First-principles data

formula & symmetry & functional & remark & result \\
\hline
Sn$_4$Mn$_6$ScGe$_2$ & P6/mmm & DFT (r2SCAN) & - & cell volume V (13 atoms) 225.2 Å³ \\
ZnS & P63mc & DFT (r2SCAN) & - & cell volume V (Z = 14) 547.5 Å³ \\
Ga$_2$ZnPtBa & I-4m2 & vdW-DF2 & - & cell volume 251.4 Å³; number of formula units Z 2 \\
Na3DyCl6 & P-31c & r²SCAN+rVV10 & - & volume of the unit cell (Z = 2) 516.6 Å³ \\
YLaMgO$_4$ & Aem2 & DFT (r2SCAN) & - & unit cell volume (28 atoms) 364.1 Å³ \\
marcasite FeTe2 & Pnnm & DFT (r2SCAN) & - & unit cell volume (Z = 2) 127.0 Å³ \\
NbAlN$_2$ & P6$_3$/mmc & DFT (r2SCAN) & - & unit cell volume (8 atoms) 75.60 Å³; volume per atom 9.450 Å³ \\
In$_2$Y$_2$Se$_5$S & Cm & vdW-DF3-opt2 & - & cell volume 560.6 Å³; number of atoms in the cell 20 \\
vacancy-ordered double perovskite Rb2HfCl6 & Fm-3m & DFT (r2SCAN) & - & cell volume V 1044 Å³; number of formula units Z 4 \\
NiSi & Pmmn & DFT (r2SCAN) & - & unit cell volume 45.28 Å³; number of atoms in the cell 4 \\
Al$_6$TiSc & P4/mmm & AM05 & - & unit-cell volume 128.9 Å³; number of formula units Z 1; volume per atom 16.11 Å³ \\
InSiCN & P3m1 & DFT (r2SCAN) & - & cell volume V 50.46 Å³; number of atoms in the cell 4 \\
GaIn$_3$Pt$_4$Sr$_2$ & P-4m2 & DFT (r2SCAN) & - & cell volume (10 atoms) 227.0 Å³ \\
TiCCl$_4$F$_4$ & P-1 & DFT (r2SCAN) & - & volume of the unit cell (20 atoms) 413.6 Å³ \\
VMn2As & Fm-3m & DFT (r2SCAN) & - & volume of the unit cell (Z = 4) 183.1 Å³ \\
SbAsP6 & R3 & PET-OMat-S (machine-learned potential) & - & unit cell volume (hexagonal axes, Z = 3) 523.3 Å³ \\
Al$_3$N$_2$As & P3m1 & TPSS & - & cell volume V (6 atoms) 82.41 Å³ \\
Bi4Sb4SeSTe10 & #1 & PBEsol+D3(BJ) & - & volume of the conventional unit cell 613.8 Å³; number of formula units Z 1 \\
SnSi3 & P3m1 & GFN1-xTB (tight binding) & - & unit cell volume (4 atoms) 96.49 Å³ \\
TiWNbC$_3$ & Cm & DFT (r2SCAN) & - & conventional cell volume 131.4 Å³; number of formula units Z 2 \\
TaSi & P-6m2 & PET-OMAD-S (machine-learned potential) & - & unit cell volume 31.10 Å³; number of formula units Z 1; volume per atom 15.55 Å³ \\
Ti$_2$ZrPb$_3$O$_9$ & Cmmm & DFT (PBEsol) & - & conventional cell volume 384.3 Å³; number of atoms in the cell 30 \\
BaTiN2 (barium titanium nitride) & P4/nmm, tetragonal & hybrid DFT (HSE06) & - & conventional cell volume 126.5 Å³; number of formula units Z 2; volume per atom 15.81 Å³ \\
InTlThF$_6$ & P-6 & hybrid DFT (HSE06) & - & unit cell volume (9 atoms) 161.0 Å³ \\
GaMg$_2$AgTe$_4$ & I-42m & DFT (r2SCAN) & - & volume of the conventional unit cell 515.8 Å³; number of atoms in the cell 16 \\
CuAgS & Cmcm & DFT (LDA) & - & unit cell volume (12 atoms) 203.6 Å³; volume per atom 16.97 Å³ \\
Tl2Zr5Se8Br6 & P-3 & r²SCAN+rVV10 & - & conventional cell volume 602.7 Å³; number of atoms in the cell 21 \\
Ag$_3$Fe$_2$B & P-3m1 & DFT (r2SCAN) & - & unit cell volume (6 atoms) 82.62 Å³; volume per atom 13.77 Å³ \\
WNbO$_4$ & Cmmm & DFT (PBE) & - & cell volume (12 atoms) 139.5 Å³; volume per atom 11.63 Å³ \\
ZnAuBa & C2/m & DFT (r2SCAN) & - & cell volume 328.9 Å³; number of atoms in the cell 12 \\
Ti3V3Sn2 & R32 & DFT (r2SCAN) & - & cell volume (hexagonal axes, Z = 3) 406.1 Å³ \\
MnGe4Se5 & I4 & PET-OMat-S (machine-learned potential) & not the ground state & cell volume 457.8 Å³; number of formula units Z 2 \\